DFT results

Compound  Symmetry  System  Functional  Result
CaAl₂Te₄  P4/nbm, tetragonal  Mn(Al) defect, 2c site at fractional coordinates (0.75, 0.25, 0), growth optimized for forming this defect  r²SCAN+rVV10 with HSE06 band edges  defect formation energy ΔHD,q (q = -1, EF = EV) 1.42 eV
CaIrGa₃  I4mm, tetragonal  -  r²SCAN  interband contribution to ε2 at 3 eV 6.9; interband contribution to ε2 at 5 eV 6.3